We ran DFT-r2SCAN on amorphous Zn51Si29W20 oxide (remark: a learned potential made the glass) and found that its DC dielectric constant is 9.23.

When glassy (HfO2)0.615(TiO2)0.359(Lu2O3)0.026 is calculated with DFT-r2SCAN (remark: a learned potential made the glass), the DC dielectric constant is 22.238.

We ran DFT-r2SCAN on amorphous Hf69La17Al14 oxynitride with 27% N (remark: a learned potential made the glass) and found that its DC dielectric constant is 21.115.

We ran DFT-r2SCAN on glassy (Al2O3)0.53(B2O3)0.39(Li2O)0.08 (remark: a learned potential made the glass) and found that its DC dielectric constant is 6.673.